Simulation summary

Formula & Space group & Method & Remark & Result \\
\hline
ZnGaAlTe4 & I-4 & r²SCAN with spin–orbit coupling & - & undoped conductivity over relaxation time (a, 600 K) 1.8e-05 ×10¹⁸ per Ω m s; undoped conductivity over relaxation time (a, 900 K) 0.0021 ×10¹⁸ per Ω m s; undoped conductivity over relaxation time (c, 600 K) 1.6e-05 ×10¹⁸ per Ω m s; undoped conductivity over relaxation time (c, 900 K) 0.0019 ×10¹⁸ per Ω m s \\
Pt2NiGe & Fmmm & HSE06 with spin–orbit coupling & - & undoped conductivity over relaxation time (300 K) 54 ×10¹⁸ per Ω m s; undoped conductivity over relaxation time (600 K) 64 ×10¹⁸ per Ω m s; undoped conductivity over relaxation time (900 K) 76 ×10¹⁸ per Ω m s \\
ScCuTe$_2$ & C2/m & HSE06 with spin–orbit coupling & - & undoped conductivity over relaxation time (300 K) 0.00019 ×10¹⁸ per Ω m s; undoped conductivity over relaxation time (600 K) 0.056 ×10¹⁸ per Ω m s; undoped conductivity over relaxation time (900 K) 0.52 ×10¹⁸ per Ω m s \\
SnZnAg$_2$Te$_2$S$_2$ & Fmm2 & r²SCAN with spin–orbit coupling & The undoped crystal's own electrons and holes change the coefficient by 10 μV/K or more up to 10²⁰ per cm³ at 300 K, up to 10²⁰ at 600 K and up to 10²⁰ at 900 K, and the second set's often at heavier doping and lower temperature too. Those values hang on the overlap, and on giving electrons and holes the same relaxation time. r2SCAN can close a real gap. HSE06 gives these bands a gap of 0.24 eV & undoped conductivity over relaxation time (300 K) 2.4 ×10¹⁸ per Ω m s; undoped conductivity over relaxation time (600 K) 5.7 ×10¹⁸ per Ω m s; undoped conductivity over relaxation time (900 K) 10 ×10¹⁸ per Ω m s \\
AlLaTe$_2$ & Pm & r²SCAN with spin–orbit coupling & The undoped crystal's own electrons and holes change the coefficient by 10 μV/K or more up to 10¹⁸ per cm³ at 600 K and up to 10¹⁹ at 900 K, and the second set's often at heavier doping and lower temperature too. Those values hang on the gap, and on giving electrons and holes the same relaxation time. r2SCAN usually makes a gap too narrow. HSE06 gives these bands a gap of 0.56 eV & undoped conductivity over relaxation time (best conducting, 300 K) 0.00027 ×10¹⁸ per Ω m s; undoped conductivity over relaxation time (best conducting, 600 K) 0.078 ×10¹⁸ per Ω m s; undoped conductivity over relaxation time (best conducting, 900 K) 0.70 ×10¹⁸ per Ω m s; undoped conductivity over relaxation time (second, 300 K) 0.00015 ×10¹⁸ per Ω m s; undoped conductivity over relaxation time (second, 600 K) 0.043 ×10¹⁸ per Ω m s; undoped conductivity over relaxation time (second, 900 K) 0.40 ×10¹⁸ per Ω m s \\
Ba2SrGa2As4 & C2/m & HSE06 with spin–orbit coupling & - & undoped conductivity over relaxation time (third, 300 K) 0.00020 ×10¹⁸ per Ω m s; undoped conductivity over relaxation time (third, 600 K) 0.038 ×10¹⁸ per Ω m s; undoped conductivity over relaxation time (third, 900 K) 0.25 ×10¹⁸ per Ω m s \\
Ca2As & I4/mmm & HSE06 with spin–orbit coupling & - & undoped conductivity over relaxation time (300 K) 0.0029 ×10¹⁸ per Ω m s; undoped conductivity over relaxation time (600 K) 0.29 ×10¹⁸ per Ω m s; undoped conductivity over relaxation time (900 K) 1.5 ×10¹⁸ per Ω m s \\